When orthorhombic GeS (space group #62) is calculated with r2SCAN+D4, the interlayer slip barrier per unit area is 7.50 meV/Å^2. When Nb2CSe2 (space group P63mc) is calculated with r2SCAN+rVV10, the interlayer slip barrier per unit area is 2.44 meV/Å^2 and the interlayer slip barrier (harder-to-shear interface if there are two) is 2.44 meV/Å^2. When Ni(NO3)2·2H2O (space group P21/c) is calculated with r2SCAN+U+rVV10, the interlayer slip barrier per unit area is 34.35 meV/Å^2. When PuPS4 (space group #2) is calculated with r2SCAN+rVV10, the interlayer slip barrier per unit area is 5.69 meV/Å^2 and the interlayer slip barrier (harder-to-shear interface if there are two) is 5.69 meV/Å^2. We ran r2SCAN+rVV10 on FeTaSe3 (space group #11) and found that its interlayer slip barrier per unit area is 3.19 meV/Å^2 and its interlayer slip barrier (harder-to-shear interface if there are two) is 3.19 meV/Å^2. When Ta5S8 (space group #12) is calculated with r2SCAN+rVV10, the interlayer slip barrier per unit area is 1.95 meV/Å^2 and the interlayer slip barrier (harder-to-shear interface if there are two) is 1.95 meV/Å^2. We ran r2SCAN+rVV10 on GaSiS (space group #166) and found that its interlayer slip barrier per unit area is 1.70 meV/Å^2 and its interlayer slip barrier (harder-to-shear interface if there are two) is 1.70 meV/Å^2. When Cs2Au (space group #164) is calculated with r2SCAN+rVV10, the interlayer slip barrier per unit area is 0.30 meV/Å^2 and the interlayer slip barrier (harder-to-shear interface if there are two) is 0.30 meV/Å^2.